Simulation summary

Within HSE06 + spin-orbit coupling, hole carriers in monoclinic Sr2Pt3O8 [C2/m, #12] is found to have a Seebeck coefficient at 600 K (doping 1e+18 per cm³) of 741 μV/K, a Seebeck coefficient at 600 K (doping 1e+19 per cm³) of 543 μV/K, a Seebeck coefficient at 600 K (doping 1e+20 per cm³) of 345 μV/K and a Seebeck coefficient at 600 K (doping 1e+21 per cm³) of 150 μV/K.
Within HSE06 + spin-orbit coupling, electrons in the conduction band of orthorhombic strontium pyrotantalate [Cmc21, #36] is found to have a Seebeck coefficient at 600 K (doping 1e+18 per cm³) of -591 μV/K, a Seebeck coefficient at 600 K (doping 1e+19 per cm³) of -394 μV/K, a Seebeck coefficient at 600 K (doping 1e+20 per cm³) of -203 μV/K and a Seebeck coefficient at 600 K (doping 1e+21 per cm³) of -74 μV/K.
Within HSE06 + spin-orbit coupling, electrons in layered LiRhO2 [R-3m] is found to have a Seebeck coefficient at 600 K (doping 1e+18 per cm³) of -759 μV/K, a Seebeck coefficient at 600 K (doping 1e+19 per cm³) of -561 μV/K, a Seebeck coefficient at 600 K (doping 1e+20 per cm³) of -364 μV/K and a Seebeck coefficient at 600 K (doping 1e+21 per cm³) of -178 μV/K.
Electrons in the conduction band of kesterite Cu2BeSnSe4 was studied in HSE06 + spin-orbit coupling, where its Seebeck coefficient at 600 K (doping 1e+18 per cm³) equals -429 μV/K, its Seebeck coefficient at 600 K (doping 1e+19 per cm³) equals -255 μV/K, its Seebeck coefficient at 600 K (doping 1e+20 per cm³) equals -131 μV/K and its Seebeck coefficient at 600 K (doping 1e+21 per cm³) equals -46 μV/K.
Electrons in ScAgSn [P-62m] was studied in r2SCAN + spin-orbit coupling (remark: The undoped crystal's own electrons and holes change the coefficient by 10 μV/K or more up to 10²¹ per cm³ at 300 K, up to 10²¹ at 600 K and up to 10²¹ at 900 K, and the second set's often at heavier doping and lower temperature too. Those values, of which some even have their sign reversed, hang on the overlap, and on giving electrons and holes the same relaxation time. r2SCAN can close a real gap. HSE06 gives these bands no gap), where its Seebeck coefficient at 600 K (doping 1e+18 per cm³) equals -6 μV/K, its Seebeck coefficient at 600 K (doping 1e+19 per cm³) equals -6 μV/K, its Seebeck coefficient at 600 K (doping 1e+20 per cm³) equals -7 μV/K and its Seebeck coefficient at 600 K (doping 1e+21 per cm³) equals -13 μV/K.
Within HSE06 + spin-orbit coupling, electrons in RbNaTiO3 [C2/c] is found to have a Seebeck coefficient at 600 K (doping 1e+18 per cm³) of -694 μV/K, a Seebeck coefficient at 600 K (doping 1e+19 per cm³) of -496 μV/K, a Seebeck coefficient at 600 K (doping 1e+20 per cm³) of -302 μV/K and a Seebeck coefficient at 600 K (doping 1e+21 per cm³) of -128 μV/K.
Within r2SCAN + spin-orbit coupling, hole carriers in orthorhombic BaCaAl4O8 [Imm2, #44] (remark: The holes are so heavy that they may hop rather than move in bands, which the calculation assumes) is found to have a Seebeck coefficient at 600 K (doping 1e+18 per cm³) of 815 μV/K, a Seebeck coefficient at 600 K (doping 1e+19 per cm³) of 616 μV/K, a Seebeck coefficient at 600 K (doping 1e+20 per cm³) of 418 μV/K and a Seebeck coefficient at 600 K (doping 1e+21 per cm³) of 222 μV/K.
Within HSE06 + spin-orbit coupling, electrons in Cd3BeTe4 [I-42m] is found to have a Seebeck coefficient at 600 K (doping 1e+18 per cm³) of -326 μV/K, a Seebeck coefficient at 600 K (doping 1e+19 per cm³) of -148 μV/K and a Seebeck coefficient at 600 K (doping 1e+20 per cm³) of -57 μV/K.
Within r2SCAN + spin-orbit coupling, holes in La2Zr2O7 [C2/m] is found to have a Seebeck coefficient at 600 K (doping 1e+18 per cm³) of 781 μV/K, a Seebeck coefficient at 600 K (doping 1e+19 per cm³) of 583 μV/K, a Seebeck coefficient at 600 K (doping 1e+20 per cm³) of 385 μV/K and a Seebeck coefficient at 600 K (doping 1e+21 per cm³) of 192 μV/K.
Within r2SCAN + spin-orbit coupling, hole carriers in tetragonal lanthanum oxytelluride [I4/mmm, #139] is found to have a Seebeck coefficient at 600 K (doping 1e+18 per cm³) of 668 μV/K, a Seebeck coefficient at 600 K (doping 1e+19 per cm³) of 472 μV/K, a Seebeck coefficient at 600 K (doping 1e+20 per cm³) of 291 μV/K and a Seebeck coefficient at 600 K (doping 1e+21 per cm³) of 141 μV/K.
Hole carriers in monoclinic Zn2AlAsO6 [C2/c, #15] was studied in HSE06 + spin-orbit coupling, where its Seebeck coefficient at 600 K (doping 1e+18 per cm³) equals 811 μV/K, its Seebeck coefficient at 600 K (doping 1e+19 per cm³) equals 613 μV/K, its Seebeck coefficient at 600 K (doping 1e+20 per cm³) equals 414 μV/K and its Seebeck coefficient at 600 K (doping 1e+21 per cm³) equals 215 μV/K.
Hole carriers in α-zinc diphosphide [P43212, #96] was studied in r2SCAN + spin-orbit coupling, where its Seebeck coefficient at 600 K (doping 1e+18 per cm³) equals 672 μV/K, its Seebeck coefficient at 600 K (doping 1e+19 per cm³) equals 474 μV/K, its Seebeck coefficient at 600 K (doping 1e+20 per cm³) equals 280 μV/K and its Seebeck coefficient at 600 K (doping 1e+21 per cm³) equals 108 μV/K.